DFT results

HSE06 hybrid DFT predicts that a Ni_{Co} center in tetragonal Mg-La-Co-Al compound MgLaCoAl2 (P4/mmm) (1 in 8) has a substitution energy E_sub of -0.58 eV.

optB88-vdW predicts that a Zn_{Hg} center in rhombohedral CdHg3Se3Te (R3m) (1 in 12) (remark: doubtful: it includes the strain energy of another functional's geometry) has a substitution energy E_sub of -0.99 eV.

DFT (PBEsol) predicts that Au substituting for Cu in Nb4CuSi (P4/mcc) (1 in 4) has a substitution energy E_sub of -0.05 eV.

OFR2 gives a Pt_{Ni} center in rhombohedral HfCoNiSi3 (hafnium cobalt nickel silicide) (R3m) (1 in 4) (remark: doubtful: it includes the strain energy of another functional's geometry) a substitution energy E_sub of -0.43 eV.

HSE06 hybrid DFT predicts that a Zn_{Cu} center in monoclinic Pt2CuS4 (platinum copper sulfide) (P2/m) (1 in 4) has a substitution energy E_sub of -0.07 eV.

r²SCAN+rVV10 gives an Au_{Al} center in tetragonal CuAlTe2 (copper aluminum telluride) (I-42d) (1 in 10) (remark: doubtful) a substitution energy E_sub of 1.72 eV.

DFT (PBEsol) predicts that an Au_{Cd} center in rhombohedral Cd2HgO3 (cadmium mercury oxide) (R-3m) (1 in 8) has a substitution energy E_sub of 2.81 eV.

PET-OMat-S+D3(BJ) (machine-learned potential) gives Ta substituting for Zn in ZnTe (F-43m) (1 in 16) a substitution energy E_sub of 3.49 eV.

SOGGA predicts that a Li_{Ga} center (14-fold site) in cubic Sc-Co-Ga compound ScCoGa3 (Pm-3m) (1 in 18) has a substitution energy E_sub of -0.11 eV.

HSE06 hybrid DFT gives a Pb_{In} center (6-fold site) in monoclinic In2HfSe3 (indium hafnium selenide) (P21/m) (1 in 8) (remark: doubtful: it includes the strain energy of another functional's geometry) a substitution energy E_sub of 0.60 eV.

DFT (PBEsol) predicts that Au substituting for Sn in PbSn2HgTe4 (Pmmm) (1 in 8) has a substitution energy E_sub of 0.91 eV.

DFT (PBEsol) predicts that Sb substituting for Si (site 3 of 5) in Si5C (P2/m) (1 in 20) has a substitution energy E_sub of 0.76 eV.

r²SCAN+rVV10 gives a Mo_{Nb} center in cubic Nb-Ni compound NbNi5 (F-43m) (1 in 4) a substitution energy E_sub of 1.32 eV.

HSE06 hybrid DFT predicts that a Sb_{Bi} center (site 1 of 3) in monoclinic AgBi3S5 (silver bismuth sulfide) (C2/m) (1 in 18) (remark: doubtful: it includes the strain energy of another functional's geometry) has a substitution energy E_sub of 0.36 eV.

DFT-LDA gives a Sb_{As} center in chalcopyrite CdGeAs2 (I-42d) (1 in 16) (remark: doubtful: it includes the strain energy of another functional's geometry) a substitution energy E_sub of 0.36 eV.

DFT (PBEsol) gives a Ca_{Mo} center in monoclinic BaMoO4 (barium molybdenum oxide) (C2/c) (1 in 4) a substitution energy E_sub of 8.65 eV.

PET-OMAD-S (machine-learned potential) predicts that W substituting for V in Y2VIr3 (R-3m) (1 in 4) has a substitution energy E_sub of 0.50 eV.

DFT (PBEsol) predicts that Si substituting for N (site 2 of 3) in YWN3 (Pm) (1 in 21) has a substitution energy E_sub of 2.56 eV.

r2SCAN meta-GGA gives Ir substituting for Ag in AgAlTe2 (I-42d) (1 in 10) a substitution energy E_sub of 2.56 eV.

DFT-LDA gives a Hg_{Al} center (8-fold site) in monoclinic Ca-Ag-Al compound Ca3Ag2Al9 (C2/m) (1 in 18) (remark: doubtful: it includes the strain energy of another functional's geometry) a substitution energy E_sub of -0.27 eV.

r2SCAN meta-GGA gives Mg substituting for Ca in CaYAu2Ga4 (Amm2) (1 in 4) a substitution energy E_sub of 1.35 eV.

BLYP gives a Sc_{Ti} center in trigonal Hf2TiSiC4 (P3m1) (1 in 4) (remark: doubtful: it includes the strain energy of another functional's geometry) a substitution energy E_sub of 0.98 eV.

PET-OMat-S (machine-learned potential) gives a Ba_{Ca} center in orthorhombic CaF2 (calcium fluoride) (Pnma) (1 in 8) a substitution energy E_sub of 0.69 eV.

r²SCAN+D3(BJ) gives a Bi_{Ti} center in orthorhombic CaTiO3 (Pnma) (1 in 8) a substitution energy E_sub of 8.67 eV.